Computed values

LiHfF5 [#15]
functional: r2SCAN+SOC
magnitude of the valence-band spin splitting: 0.00 meV
linear spin-splitting coefficient for holes: 0.00 eV Å
conduction band spin-splitting energy: 0.00 meV
conduction-band spin-splitting coefficient α: 0.00 eV Å

SnSb4Se7 [P-3m1]
functional: r2SCAN+SOC
magnitude of the valence-band spin splitting: 0.00 meV
linear spin-splitting coefficient for holes: 0.00 eV Å
conduction band spin-splitting energy: 0.00 meV
conduction-band spin-splitting coefficient α: 0.00 eV Å

Ba3ScP3 [#14]
functional: r2SCAN+SOC
magnitude of the valence-band spin splitting: 0.00 meV
linear spin-splitting coefficient for holes: 0.00 eV Å
conduction band spin-splitting energy: 0.00 meV
conduction-band spin-splitting coefficient α: 0.00 eV Å

Cs2SiSeS2 [C2/m]
functional: r2SCAN+SOC
magnitude of the valence-band spin splitting: 0.00 meV
linear spin-splitting coefficient for holes: 0.00 eV Å
conduction band spin-splitting energy: 0.00 meV
conduction-band spin-splitting coefficient α: 0.00 eV Å